Calculated properties

Calculations on tetragonal Co3Ti2Mg [P4/mmm, tetragonal] with DFT-r2SCAN yield an average Mg Bader charge of 1.55 e, an average Ti Bader charge of 1.32 e and an average Co Bader charge of -1.40 e.
Calculations on the 237Np Mössbauer resonance in cubic NpNaFr2Cl6 [Fm-3m, cubic] with DFT-r2SCAN yield a Np isomer shift relative to NpAl2 of 29 mm/s.
With DFT-r2SCAN, we obtain for tetragonal In4Ag8Ca [I4/mmm, tetragonal] an average Ca Bader charge of 1.45 e, an average Ag Bader charge of -0.27 e and an average In Bader charge of 0.18 e.
With BEEF-vdW, we obtain for rhombohedral Pb2Ir3Co3Ca4 [R-3m, rhombohedral] (1/1 superlattice) a mean density of states in a window of roughly ±0.4 eV centred on EF of 0.963 states/eV per atom, a spin polarization P close to the Fermi level of -32.89 % and a largest on-site spin moment of 1.272 μB.
With r²SCAN+rVV10 and r²SCAN, we obtain for monoclinic ZnSrSb [C2/m, monoclinic] an average energy of the polar longitudinal-optic modes of 19 meV.
With DFT-r2SCAN, we obtain for NaIrPbH6 [F-43m] an energy above the ground-state hull of 0.0 meV atom⁻¹, an E_coh of 3.00 eV per atom, a crystal density of 6.94 g/cm³ and a SOC-corrected formation energy of -0.186 eV per atom.
With DFT-r2SCAN, we obtain for rhombohedral ScBiF6 [R-3, rhombohedral] a B/G of 0.47, a longitudinal elastic wave velocity (vl) of 2.37 km/s, a transverse wave speed cT of 1.77 km/s, a vm of 1.90 km/s, a Debye temp. of 217 K and a theoretical minimum κL of 0.49 W m⁻¹ K⁻¹.
With HSE06+D3(BJ), we obtain for rhombohedral NbTe2H [R3m, rhombohedral] a heat of formation of -0.61 eV per atom.